First-principles data

| Compound | Space group | Case | Functional | Remark | Result |
|---|---|---|---|---|---|
| Ba3ZrSn2O9 | P-3m1 | - | HSE06 hybrid DFT | - | calculated least direct gap 4.75 eV; calculated band gap with spin-orbit coupling 4.47 eV; calculated least direct gap with spin-orbit coupling 4.75 eV |
| ordered Hf0.5Zr0.5Au | Pmmm, No. 47 | - | PBEsol+SOC | - | density of states within about 0.2 eV of the Fermi level 1.009 states/eV per atom; mean Fermi velocity 4.643 10⁵ m/s |
| ErAgSi | P-62m, No. 189 | - | r²SCAN + spin-orbit coupling | The undoped crystal's own electrons and holes change the coefficient by 10 μV/K or more up to 10²¹ per cm³ at 300 K, up to 10²¹ at 600 K and up to 10²¹ at 900 K, and the second set's often at heavier doping and lower temperature too. Those values, of which some even have their sign reversed, hang on the overlap, and on giving electrons and holes the same relaxation time. r2SCAN can close a real gap. In the DFT code and without spin-orbit coupling, HSE06 gives these bands no gap | undoped conductivity over relaxation time (a, 300 K) 25 ×10¹⁸ per Ω m s; undoped conductivity over relaxation time (a, 600 K) 27 ×10¹⁸ per Ω m s; undoped conductivity over relaxation time (a, 900 K) 30 ×10¹⁸ per Ω m s; undoped conductivity over relaxation time (c, 300 K) 74 ×10¹⁸ per Ω m s; undoped conductivity over relaxation time (c, 600 K) 81 ×10¹⁸ per Ω m s; undoped conductivity over relaxation time (c, 900 K) 89 ×10¹⁸ per Ω m s |
| V2WRu9 | R3m, No. 160 | - | r2SCAN meta-GGA | - | permittivity at 633 nm (ε1) -2.8; permittivity at 633 nm (ε2) 47 |
| Ni7Zn6Ge2 (111) surface | Fd-3m, No. 227 | treated as non-magnetic | r2SCAN meta-GGA | - | surface energy 1.66 J/m2 |
| Ti4InSiC2 | P-6m2, No. 187 | - | MS1 | - | density of states within about 0.2 eV of the Fermi level 0.386 states/eV per atom |
| K2MnIn2O6 | C2/m | - | HSE06 hybrid DFT | - | calculated band gap 3.80 eV |
| Sc8Ge3SeS4 | R-3m | - | r2SCAN meta-GGA | - | field gradient Vzz (Ge) 0.81 ×10²¹ V/m²; field gradient's asymmetry (Ge) 0.86; quadrupole coupling size (Ge) 3.85 MHz; highest NQR line (Ge) 0.601 MHz; field gradient Vzz (Se) 2.00 ×10²¹ V/m²; field gradient's asymmetry (Se) 0.00 |